Computed values

At the r2SCAN meta-GGA level, the holmium zinc titanium oxide Ho₂ZnTiO₆ (Pmc2₁, No. 26) shows a volume of the conventional unit cell of 755.4 Å³ and a number of formula units Z of 6. At the BLYP level, intermetallic Hf₃Zr (Cmmm, No. 65) shows a volume of the conventional unit cell of 186.7 Å³ and a number of atoms in the cell of 8. According to HSE06 hybrid DFT, BiGaO₆Te (P312, No. 149) has a volume of the conventional unit cell (9 atoms) of 115.3 Å³. According to PET-OMat-S (machine-learned potential), the yttrium chromium nitride Y₂CrN₃ (C2/m, No. 12) has a volume of the conventional unit cell (Z = 2) of 156.6 Å³. According to MACE-MPA-0 (machine-learned potential), Co2Ni2Cu (R-3m) has a volume of the conventional unit cell (hexagonal axes) of 166.6 Å³ and a number of atoms in the cell of 15. According to DFT (PBEsol), Pb2SeTe (R-3m) has a volume of the conventional unit cell (hexagonal axes) of 368.9 Å³ and a number of formula units Z of 3. At the DFT (PBEsol) level, C₃Si₂Sn₅ (Imm2, No. 44) shows a volume of the conventional unit cell (20 atoms) of 404.0 Å³. At the DFT (PBEsol) level, As3N5 (Imm2) shows a volume of the conventional unit cell (16 atoms) of 181.8 Å³.